| Crystal | Symmetry | Method | Result |
|---|---|---|---|
| CsRbLi2HfSe4 | P2 | vdW-DF2 | unit cell volume 295.6 Å³; number of formula units Z 1; volume per atom 32.84 Å³ |
| tetragonal Fe₅Co₃Mn₂ | P4/mmm | PET-OMat-S (machine-learned potential) | cell volume V 113.3 Å³; number of atoms in the cell 10 |
| rhombohedral Ta₂CoRu₃ | R3̄m | PET-OMat-S (machine-learned potential) | volume of the unit cell (hexagonal axes, 18 atoms) 267.7 Å³ |
| high-temperature La₂WO₆ | - | HSE06 | unit cell volume 809.5 Å³; number of atoms in the cell 54 |
| orthorhombic InTaO₄ | Cmmm | r2SCAN+D3(BJ)-ATM | unit cell volume 147.5 Å³; number of formula units Z 2 |
| HfRhBi | F-43m | PBEsol | conventional cell volume 254.2 Å³; number of formula units Z 4 |
| monoclinic PbSe₂O₅ | P2₁/c | r2SCAN+rVV10 | cell volume (32 atoms) 488.3 Å³ |
| orthorhombic PtNi₂B | Cmcm | r2SCAN+rVV10 | cell volume V (16 atoms) 165.4 Å³; volume per atom 10.34 Å³ |
| tetragonal TaRu₃ | I4/mmm | r2SCAN | unit cell volume 116.4 Å³; number of formula units Z 2 |
| FrRbK2Cl4 | P2/m | SCAN+rVV10 | unit cell volume (8 atoms) 276.3 Å³ |
| rhombohedral Na₃Mo₂Cl₉ | R32 | PBE | unit-cell volume (hexagonal axes) 1118 Å³; number of atoms in the cell 42; volume per atom 26.63 Å³ |
| orthorhombic BaWF₈ | Pmmn | r2SCAN | volume of the conventional unit cell 259.8 Å³; number of atoms in the cell 20 |
| rhombohedral AgAuZn₆ | R3̄ | r2SCAN | unit cell volume (hexagonal axes) 362.9 Å³; number of formula units Z 3; volume per atom 15.12 Å³ |
| VCrGa | I4mm | r2SCAN | volume of the conventional unit cell 82.74 Å³; number of atoms in the cell 6 |
| BeZnAl6As8 | F-43m | r2SCAN | unit cell volume (Z = 4) 1414 Å³; volume per atom 22.10 Å³ |
| tetragonal Rb₂Eu₂SbAs | P4mm | r2SCAN+rVV10 | unit cell volume (6 atoms) 238.6 Å³ |
| trigonal NaGaS₂ | P3̄m1 | WC | unit cell volume 74.87 Å³; number of formula units Z 1 |
| cubic Ca₆Ga₂O | Fm3̄m | HISS | volume of the conventional unit cell 945.1 Å³; number of formula units Z 4; volume per atom 26.25 Å³ |
| orthorhombic AlSbO₄ | Pnc2 | r2SCAN | unit cell volume 120.8 Å³; number of formula units Z 2 |
| Sc5AlN6 | P31m | SevenNet-l3i5 (machine-learned potential) | conventional cell volume (12 atoms) 156.1 Å³ |
| rhombohedral MgSnSSe | R3m | PET-OMat-S (machine-learned potential) | volume of the unit cell (hexagonal axes, Z = 3) 277.3 Å³ |
| orthorhombic Li₃RhO₄ | Cmmm | r2SCAN | unit cell volume (Z = 2) 140.1 Å³ |
| rhombohedral Bi₂Te₃ | R3m | PET-OMat-S+D3(BJ) (machine-learned potential) | conventional cell volume (hexagonal axes) 511.8 Å³; number of atoms in the cell 15; volume per atom 34.12 Å³ |
| cubic perovskite KMgCl₃ | - | SCAN | volume of the conventional unit cell 120.5 Å³; number of atoms in the cell 5; volume per atom 24.10 Å³ |